With r2SCAN+rVV10, we obtain for C$_6$H$_{18}$Cl$_2$N$_{18}$O$_4$Zn (P3) a field gradient Vzz (Zn) of 1.85 ×10²¹ V/m², a field gradient's asymmetry (Zn) of 0.00, a quadrupole coupling size (Zn) of 5.47 MHz and a highest NQR line (Zn) of 1.64 MHz.
Calculations on Pt5Si (C2/m) with r2SCAN yield a field gradient Vzz (Si) of 4.68 ×10²¹ V/m² and a field gradient's asymmetry (Si) of 0.80.